DFT results

compound, space group, system, functional, remark, result
dizinc titanate (Zn2TiO4), Fd-3m, -, r²SCAN, -, EFG V_zz (Zn) 1.32 ×10²¹ V/m²; η of the EFG at Zn 0.00; magnitude of C_Q(Zn) 3.89 MHz; highest Zn NQR frequency 1.17 MHz; EFG V_zz (Ti) 0.00 ×10²¹ V/m²; EFG V_zz (O) 2.13 ×10²¹ V/m²
YRu3B2, P6/mmm, -, r²SCAN, -, plasma frequency 4.46 eV; root-mean-square Fermi velocity 4.12 ×10⁵ m/s; product of resistivity and mean free path 11.3 ×10⁻¹⁶ Ω m²; smallest intraband plasma frequency 3.90 eV; maximum plasma frequency 5.41 eV; ρλ along the most favorable axis 8.79 ×10⁻¹⁶ Ω m²
NaTl2WF6, C2/m, -, r²SCAN+U shifted to the HSE06 gap, -, computed excess of the optical onset over the energy gap 2.65 eV; direct absorption edge (α = 10 μm⁻¹) 4.79 eV; coefficient of direct absorption for 589 nm light 0.032 per μm; ideal solar cell efficiency for a 0.5 μm thick absorber with direct absorption only 4.3 %
Cs2 H4 Pd1, P4_2/mnm, p-type transport, r²SCAN+SOC, "The holes are so heavy that they may hop rather than move in bands, which the calculation assumes", 600 K Seebeck coefficient when doped to 1e+18 carriers per cubic centimeter 827 μV K⁻¹; 600 K Seebeck coefficient when doped to 1e+19 carriers per cubic centimeter 628 μV K⁻¹; 600 K Seebeck coefficient when doped to 1e+20 carriers per cubic centimeter 430 μV K⁻¹; 600 K Seebeck coefficient when doped to 1e+21 carriers per cubic centimeter 228 μV K⁻¹
As7 Nb9 Pd1, P-6, -, r²SCAN, -, plasma frequency 1.51 eV; root-mean-square Fermi velocity 1.88 ×10⁵ m/s; product of resistivity and mean free path 43.6 ×10⁻¹⁶ Ω m²; smallest intraband plasma frequency 1.13 eV; maximum plasma frequency 2.08 eV; ρλ along the most favorable axis 23.8 ×10⁻¹⁶ Ω m²
Ac1 O4 Rb1 Si1, P2_1/m, -, HSE, -, computed minimum direct band gap 5.84 eV; computed band gap with SOC 5.72 eV; computed minimum direct band gap with spin-orbit coupling 5.82 eV
F8 Ga2 Pd1, C2/m, 2 GPa, r²SCAN+rVV10, -, average volume per atom 11.1 A^3/atom
Au8 Pd1 Zn2, C2/m, -, r²SCAN, -, ⟨q_Bader⟩(Pd) 0.06 e; ⟨q_Bader⟩(Au) -0.18 e; ⟨q_Bader⟩(Zn) 0.70 e
hexagonal Laves phase MgIr2, -, -, r²SCAN, -, DOS at the Fermi level 0.73 per eV per atom
cobalt monoaluminide (CoAl), P3m1, "Cu substitutional on Co (site 2 of 4), Cu doping level: 25%", PBEsol+DMFT, -, largest paramagnetic-state d-shell local moment at long times 0.544 μ_B; largest instantaneous d-shell moment m_inst 1.493 μ_B
Ca1 Cl2 I2 Rb2, I4/mmm, "+2% (001) biaxial strain, out-of-plane dimension fixed", r²SCAN, without LO-TO splitting, highest-frequency Γ mode without LO–TO splitting 239 cm^-1
Co1 K1 Mn1 S3, P2_1/m, -, r²SCAN, -, energy above the hull (EAH) 48 meV per atom; E_coh 3.88 eV atom⁻¹; D_calc 3.08 g/cm^3
1T-RhTe2, P-3m1, -, "r²SCAN, intrinsic part, bands filled at 300 K", -, r2SCAN spin Hall conductivity with spin polarization parallel to the spin current 42 ħ/e S/cm; r2SCAN SHC 40 ħ/e S/cm
Mo1 S2 Te2 W1, P-6m2, at 300 kelvin, r²SCAN+rVV10, -, 100 × F_cubic/F_harmonic at classical thermal displacements 13; percent of heat-carrying phonon scattering due to four-phonon processes 5; percentage contribution of tunneling to thermal conductivity 0.00
TiAuGa, Immm, -, r²SCAN, -, shortest Ga–Ga distance 2.49 Å; shortest Au–Ga bond length 2.53 Å; shortest Ti–Ti distance 2.86 Å
Co1 Ru1 Sc1 Zr1, F-43m, -, GGA-PBEsol, -, formation energy per atom -0.49 eV atom⁻¹
Ag2 Te3 Y1, C2/m, -, r²SCAN+rVV10, -, average volume per atom 29.5 A^3/atom
NaAgMoBr6, P-31c, -, r²SCAN+U+rVV10, -, energy above the hull (EAH) 79 meV per atom; D_calc 4.70 g/cm^3
thallium lead triiodide (TlPbI3), Cmcm, -, r²SCAN+SOC, -, "Seebeck coefficient S (undoped, DOS scattering, 900 K) -911 μV K⁻¹"
InGaAs2, -, "Cu migration by the interstitial mechanism, ordered zinc-blende, charge +1", r²SCAN, "The lowest form's or the saddle's largest moves, in the smaller cell and then in HSE06, add up to over 0.8 Å, so HSE06's value is less sure", E_m in the (0 0 1) plane 0.40 eV
ordered HgS0.5Se0.5, I4_1/amd, 2 GPa, PBEsol+D3(BJ), -, average DOS within approximately ±0.2 eV of the Fermi level 0.485 states/eV per atom
RbAuTe2, P4/mbm, -, r²SCAN+rVV10, -, magnetic moment per atom 0.00 Bohr magnetons per atom
O1 Pt1 Sn1, P3m1, -, LDA, -, lowest optical-branch frequency at the BZ center (negative for an imaginary mode) 120.6 cm^-1
Ba1 K4 O12 Pu3, Im-3m, -, r²SCAN, -, energy above the hull (EAH) 39 meV per atom; E_coh 5.06 eV atom⁻¹; D_calc 6.07 g/cm^3; formation enthalpy with spin-orbit coupling -2.669 eV atom⁻¹
ordered Cd0.5Zn0.5Te, P-4m2, Te-on-Zn antisite defect, r²SCAN+rVV10 with HSE06 band edges, further charges may be stable, number of unpaired electrons (q = +2) 0.00; number of unpaired electrons (q = +1) 1; number of unpaired electrons (q = 0) 0.00; number of unpaired electrons (q = -2) 0.00
SiTeSe, C2/m, -, r²SCAN+rVV10, -, magnetic moment per atom 0.00 Bohr magnetons per atom
Ag1 Cu1 Hg1 Se4 Si1, I-4, "Se vacancy, Δμ at the growth limit of lowest defect ΔH_f", r²SCAN with HSE06 band edges, -, defect formation energy at mid-gap 1.08 eV
N3 Sr2 Ta1(001) surface, C2/c, film 18.7 angstroms in thickness, GGA-PBEsol, -, computed minimum direct band gap 1.893 eV
CuAg8, P-31m, -, r²SCAN, -, DOS at the Fermi level 0.26 per eV per atom
Rb1 Tb1 Te3 Zn1, Cmcm, -, r²SCAN+rVV10, -, Rb 4p electron count per atom (filled states) 6.0; DOS-weighted average of E − E_VBM over occupied Rb 4p states -11.20 eV; Tb 5d electron count per atom (filled states) 2.0; Zn 3d electron count per atom (filled states) 10; DOS-weighted average of E − E_VBM over occupied Zn 3d states -6.98 eV; Te 5s electron count per atom (filled states) 1.8
Po1 Rb4 S1, R-3m, -, r²SCAN+rVV10, -, hole effective mass m_h* in the (001) plane 3.8 m₀
Rh8 Sb2 Zr1(001) surface, Immm, film 18.2 angstroms in thickness, r²SCAN+SOC, -, work function Φ 4.79 eV